First-principles data

| Formula | Space group | Functional | Remark | Result |
|---|---|---|---|---|
| BaGa3In | I4mm | HSE06 hybrid DFT | - | cell volume V 247.2 Å³; number of atoms in the cell 10; volume per atom 24.72 Å³ |
| TiRuRhTl | F-43m | DFT (PBEsol) | - | unit-cell volume (Z = 4) 249.0 Å³ |
| BaCuSF | P4/nmm | PBE+D3 | - | unit cell volume (Z = 2) 148.7 Å³ |
| PbSrO2 | R-3m | r2SCAN meta-GGA | - | unit cell volume (hexagonal axes, 12 atoms) 209.6 Å³ |
| PbSrSe2 | P4/mmm | r2SCAN meta-GGA | - | cell volume 120.6 Å³; number of atoms in the cell 4; volume per atom 30.14 Å³ |
| α-uranium disilicide | - | vdW-DF-cx | - | volume of the unit cell 212.2 Å³; number of formula units Z 4; volume per atom 17.68 Å³ |
| B2Al4P5As | P3m1 | SevenNet-0 (machine-learned potential) | - | volume of the unit cell (Z = 1) 215.4 Å³ |
| Fe5Si2Ge | I4/mmm | SevenNet-0 (machine-learned potential) | - | unit cell volume (16 atoms) 179.1 Å³ |
| Zr2TeSe | P21/m | r2SCAN meta-GGA | - | unit cell volume 179.8 Å³; number of formula units Z 2 |
| Ca2YAl | P4mm | r2SCAN meta-GGA | - | unit-cell volume (4 atoms) 129.0 Å³ |
| La2NiPdMn2Ge4 | C222 | HSE06 hybrid DFT | doubtful | unit cell volume (Z = 2) 383.5 Å³ |
| Ni8Co2Rh | C2/m | PET-OMat-S (machine-learned potential) | - | conventional cell volume 245.2 Å³; number of atoms in the cell 22 |
| Ba2Lu2O5 | C2/m | MACE-MPA-0 (machine-learned potential) | - | volume of the unit cell (18 atoms) 329.9 Å³ |
| In4AlPSb4 | R3m | r2SCAN meta-GGA | - | cell volume (hexagonal axes) 962.6 Å³; number of formula units Z 3 |
| Ni6PdPt5 | Immm | PET-OMat-S (machine-learned potential) | - | unit cell volume 319.0 Å³; number of atoms in the cell 24 |
| BiSb3Se3Te3 | Cm | PET-OMAD-S+D3(BJ) (machine-learned potential) | - | unit cell volume (Z = 2) 554.6 Å³; volume per atom 27.73 Å³ |
| Cd2CaSSe2 | Imm2 | HSE06 hybrid DFT | - | unit-cell volume 356.8 Å³; number of formula units Z 2; volume per atom 29.74 Å³ |
| FeMnCr2 | Pmmm | r2SCAN meta-GGA | - | unit cell volume 49.44 Å³; number of atoms in the cell 4; volume per atom 12.36 Å³ |
| cubic lead hafnate | Pm-3m | r2SCAN meta-GGA | - | unit cell volume 70.55 Å³; number of atoms in the cell 5 |
| Zr2YNaO6 | Amm2 | DFT (PBE) | - | volume of the unit cell (20 atoms) 285.3 Å³ |
| LiZrSe2 | P-3m1 | HISS | - | cell volume V 79.63 Å³; number of atoms in the cell 4 |
| BiPbSe2F | P4/nmm | WC | - | cell volume V 243.9 Å³; number of formula units Z 2 |
| Ga2AsSb | P3m1 | WC | - | unit cell volume (4 atoms) 102.3 Å³ |
| Cr3Cl5F | Cmmm | r2SCAN+U+rVV10 | - | unit cell volume (36 atoms) 771.8 Å³ |
| GaNi2 | P63/mmc | r2SCAN meta-GGA | - | volume of the conventional unit cell (6 atoms) 68.70 Å³ |
| La3PbC | Pm-3m | r2SCAN meta-GGA | - | unit-cell volume 143.8 Å³; number of formula units Z 1; volume per atom 28.77 Å³ |
| CdKSb | P63/mmc | r2SCAN+rVV10 | - | unit cell volume (6 atoms) 200.9 Å³ |
| SnNiLa2O6 | P21/c | HSE06 hybrid DFT | - | unit-cell volume (Z = 2) 257.6 Å³; volume per atom 12.88 Å³ |
| lithium cyanate | R3m | r2SCAN meta-GGA | - | volume of the unit cell (hexagonal axes, 12 atoms) 129.2 Å³ |
| LuAP | R-3c | PBEsol+U+D4 | - | unit cell volume (hexagonal axes, 30 atoms) 292.4 Å³ |
| LuScAlN3 | I4mm | DFT (PBE) | - | unit-cell volume 137.3 Å³; number of atoms in the cell 12; volume per atom 11.44 Å³ |
| AgTa5 | C2/m | EAM (force field) | doubtful: it relaxed to a cell whose proportions differ from the given one's by over 8% | cell volume (Z = 2) 217.9 Å³; volume per atom 18.16 Å³ |